[r²SCAN] orthorhombic InGa14Bi [Amm2, no. 38]: occupation n_4p per Ga atom = 1.8, normalized first moment of the occupied Ga 4p projected density of states about EF = -4.04 eV, occupation n_6s per Bi atom = 1.7, normalized first moment of the occupied Bi 6s projected density of states about EF = -10.66 eV, occupation n_6p per Bi atom = 2.9, normalized first moment of the occupied Bi 6p projected density of states about EF = -2.96 eV
[r²SCAN] ZrTi3V8 [Cm]: occupation n_4d per Zr atom = 3.3, normalized first moment of the occupied Zr 4d projected density of states about EF = -1.33 eV, occupation n_3d per Ti atom = 2.8, normalized first moment of the occupied Ti 3d projected density of states about EF = -0.97 eV, occupation n_3d per V atom = 4.0, normalized first moment of the occupied V 3d projected density of states about EF = -1.23 eV
[r²SCAN] monoclinic Cd2ZnSeTe2(010) surface [Cm, no. 8], 8.8 Å thick: surface ionization potential (IP) = 5.7 eV
[r2SCAN+rVV10] triclinic C17H13N3O2S [P-1, no. 2]: average electron effective mass = 5.10 m0